First-principles data

Compound; Space group; Theory; Remark; Result
Fe2Rh8Zn2Sn3Pb; I4/mmm; BEEF-vdW; another spin order may be lower; total spin moment per formula unit 7.86 μB
RbCuMnN2; P-4m2; DFT-PBE; another spin order may be lower; total magnetic moment 3.00 μB per formula unit
WNiPt3; C2/c; DFT-r2SCAN; -; magnetic moment 0.00 μB per formula unit
Pb2BrClF2; P4/nmm; r2SCAN+rVV10; -; total spin moment per formula unit 0.00 μB